First-principles data

Q: What does DFT (LDA) give for Ga2PAs (P3m1)?
A: The volume of the unit cell is 84.61 Å³ and the number of atoms in the cell is 4.

Q: What does DFT-r2SCAN give for ZnNiF6 (R-3)?
A: The volume of the unit cell (hexagonal axes, 24 atoms) is 265.2 Å³.

Q: What does DFT-r2SCAN give for Nb3Co2Au3 (Pmma)?
A: The volume of the unit cell (16 atoms) is 254.4 Å³.

Task: estimate the r²SCAN+rVV10 result for vanadium(IV) sulfide (VS2) (P-3m1).
Answer: volume of the unit cell (3 atoms) 51.20 Å³

Q: What does DFT-PBE give for Zr3BeB5 (P-62m)?
A: The volume of the unit cell (Z = 1) is 96.39 Å³ and the volume per atom is 10.71 Å³.

Q: What does DFT-PBEsol give for LuAg4 (I4/m)?
A: The volume of the unit cell (Z = 2) is 180.4 Å³.

Q: What does DFT-PBEsol give for NiIn2 (I4/mcm)?
A: The volume of the unit cell (Z = 4) is 216.8 Å³.

Q: What does DFT-r2SCAN give for HfNiH3 (Cmcm)?
A: The volume of the unit cell (Z = 4) is 152.6 Å³ and the volume per atom is 7.630 Å³.

Q: What does PET-MAD-S 1.6 (machine-learned potential) give for wurtzite beryllium monosulfide?
A: The volume of the unit cell is 57.88 Å³ and the number of atoms in the cell is 4.

Task: estimate the DFT-r2SCAN result for LaRhIrAs2 (P4/nmm).
Answer: volume of the unit cell 187.8 Å³ and number of formula units Z 2

Task: estimate the DFT-r2SCAN result for HfNi3Be2 (Imma).
Answer: volume of the unit cell 267.8 Å³ and number of formula units Z 4

Task: estimate the PET-OMat-S (machine-learned potential) result for NiIrCo (P3m1).
Answer: volume of the unit cell 37.27 Å³ and number of atoms in the cell 3